Computed values

Task: estimate the r2SCAN+rVV10 result for trigonal Zr7P6Te2 [P-3m1].
Answer: formation energy -1.4 eV atom⁻¹

Task: estimate the r2SCAN+rVV10 result for tetragonal Na2Sr(OH)2S·6H2O [P4mm].
Answer: formation energy -1.3 eV atom⁻¹